With SevenNet-0 (machine-learned potential), we obtain for chalcopyrite CuInTe2 a conventional cell volume (Z = 4) of 499.0 Å³.

Calculations on AlB2-type YB2 (P6/mmm) with rMS-RPBEl yield a volume of the unit cell of 36.62 Å³, a number of atoms in the cell of 3 and a volume per atom of 12.21 Å³.

With r²SCAN+rVV10, we obtain for La8As5S3 (R-3m) a unit cell volume (hexagonal axes) of 1337 Å³, a number of atoms in the cell of 48 and a volume per atom of 27.86 Å³.

With PET-OMAD-S (machine-learned potential), we obtain for Sc3RuRh2Ga3 (P-62m) a volume of the unit cell (9 atoms) of 144.3 Å³.

Calculations on TaMo (C2/m) with r²SCAN yield a unit cell volume of 200.6 Å³ and a number of atoms in the cell of 12.

With r²SCAN+rVV10, we obtain for FeCoPt2 (I-4m2) a cell volume (8 atoms) of 107.9 Å³.

Calculations on KRb2Sn2Cl8 (P-1) with MACE-MPA-0 (machine-learned potential) yield a unit cell volume of 581.7 Å³ and a number of atoms in the cell of 13.

Calculations on Ni5Te8 (P-3m1) with PET-OMat-S (machine-learned potential) yield a unit cell volume of 280.5 Å³, a number of atoms in the cell of 13 and a volume per atom of 21.58 Å³.